Computed values

When Li5MgAu6 [P2/m] is calculated with r²SCAN, the E above hull is 3 meV atom⁻¹, the cohesive energy (E_coh) is 3.06 eV per atom, the electronic DOS g(E_F) is 0.24 per eV per atom, the band value of the electronic specific heat coefficient is 6.8 mJ/(mol K²), the ρ is 11.24 g cm⁻³ and the formation energy with SOC is -0.542 eV per atom.
We ran r²SCAN+rVV10 on ThSiBr [P-3m1] and found that its E above hull is 0.0 meV atom⁻¹, its cohesive energy (E_coh) is 5.49 eV per atom, its electronic DOS g(E_F) is 0.26 per eV per atom, its band value of the electronic specific heat coefficient is 1.83 mJ/(mol K²), its ρ is 7.07 g cm⁻³ and its formation energy with SOC is -1.263 eV per atom.